Formula  Theory  Remark  Valence-band offset (film minus the substrate) [eV]  Conduction-band offset (film minus the substrate) [eV]
Fm-3m SrTe(100)/R-3m KNdTe₂(10-14) interface  r2SCAN+rVV10 with HSE06 band edges  4f levels left out  -0.151  0.458
I-42d ZnSnP₂(110)/F-43m BeTe(110) interface  r2SCAN+rVV10 with HSE06 band edges  -  -0.0843  -0.751
P31c Si₃N₄(10-10)/Pnma LaAsTe(001) interface  r2SCAN+rVV10 with HSE06 band edges  -  -2.38  3.31
F-43m SiGe(110) on I-42d CuInS2(110)  HSE06  not checked against measurements  0.93  0.76
Pm-3m BaSnO₃(100)/P-3m1 La₂O₂S(0001) interface  r2SCAN+rVV10 with HSE06 band edges  -  -1.18  -2.68
Pnma LaAsTe(001) on Pnma SrHfO3(101)  r2SCAN+rVV10 with HSE06 band edges  -  4.21  -1.08
C2/m As₂Te₃(100)/P-3m1 TiS₂(0001) interface  r2SCAN+rVV10 with HSE06 band edges  -  0.15  0.20
P6₃/mmc WS₂(0001)/P3₁21 AlPO₄(0001) interface  r2SCAN+rVV10 with HSE06 band edges  -  3.00  -3.34
F-43m YNiBi(110)/P6₃/mmc MoTe₂(0001) interface  r2SCAN+rVV10 with HSE06 band edges  -  0.87  -0.12
Fd-3m Si(100) on P63/mmc MoS2(0001)  r2SCAN+rVV10 with HSE06 band edges  -  0.26  -0.07
Fm-3m Xe(110)/F-43m YNiSb(110) interface  r2SCAN+rVV10 with HSE06 band edges  -  -5.11  1.46
P6₃/m Si₃N₄(0001)/Fm-3m Na₂O(111) interface  r2SCAN+rVV10 with HSE06 band edges  -  1.14  3.34
Fm-3m Li2O(111) on Pnma SnSe(100)  r2SCAN+rVV10 with HSE06 band edges  -  -0.440  5.24
Fm-3m ZrO₂(111)/P-1 In₄Sn₃O₁₂(01-1) interface  r2SCAN+rVV10 with HSE06 band edges  -  0.358  2.57
P4₂/mnm SnO₂(100)/Fm-3m Na₂O(111) interface  r2SCAN+rVV10 with HSE06 band edges  -  -2.27  -3.01
Fm-3m SrO(100) on P-3m1 Mg3Nb6O11(11-20)  r2SCAN+rVV10 with HSE06 band edges  -  -2.72  0.88
Fddd Ag₂SO₄(111)/I4₁/amd HfSiO₄(110) interface  r2SCAN+rVV10 with HSE06 band edges  -  1.31  -2.82
Pnma YF₃(010)/P2₁/c Ba₂TiO₄(10-1) interface  r2SCAN+rVV10 with HSE06 band edges  -  -3.19  1.35
Pa-3 RuTe2(100) on Fd-3m Ge(100)  r2SCAN+rVV10 with HSE06 band edges  -  -1.15  -1.12
Fm-3m HfO2(110) on F-43m YNiSb(110)  r2SCAN+rVV10 with HSE06 band edges  -  -4.09  0.94
P2₁/c XeF₄(100)/R-3m MgCN₂(11-20) interface  r2SCAN+rVV10 with HSE06 band edges  -  -1.49  -1.87
Pbcm CaNb2O4(100) on F-43m CdS(100)  r2SCAN+rVV10 with HSE06 band edges  -  1.75  1.73
Pnma NdRhO₃(100)/Pnma GdAlO₃(001) interface  r2SCAN+rVV10 with HSE06 band edges  4f levels left out  1.30  -3.28
Fm-3m Cs₂PbCl₆(100)/Fm-3m ScN(100) interface  r2SCAN+rVV10 with HSE06 band edges  -  -1.92  -0.416
F-43m ZnTe(110)/P-4m2 AlInAs₂(100) [zincblende (110)] interface, lattice match 3  HSE06  this method missed its lab check  -0.06  0.57
Fm-3m LiH(100)/R-3m LaCuO₂(01-12) interface  r2SCAN+rVV10 with HSE06 band edges  -  0.389  0.535
R-3c Ga₂O₃(0001)/P-3m1 BaMg₂Sb₂(0001) interface  r2SCAN+rVV10 with HSE06 band edges  -  -3.55  -0.0860
P-4m2 CdZnTe₂(001) [zincblende (100)]/P4/nmm NdOCl(001) interface  r2SCAN+rVV10 with HSE06 band edges  4f levels left out  3.04  -1.37
P6₃mc ZnO(10-10)/P3₂21 SiO₂(10-10) interface  r2SCAN+rVV10 with HSE06 band edges  -  1.45  -3.89
Fm-3m CaF₂(110)/Cmc2₁ SrBi₂Ta₂O₉(100) interface  r2SCAN+rVV10 with HSE06 band edges  -  -2.53  3.23
Fm-3m NiO(100)/C2/m Ga₂O₃(100) interface  r2SCAN+rVV10 with HSE06 band edges  -  1.66  2.12
P2₁/c La₂SiO₅(100)/Fm-3m HfO₂(110) interface  r2SCAN+rVV10 with HSE06 band edges  -  -0.15  0.66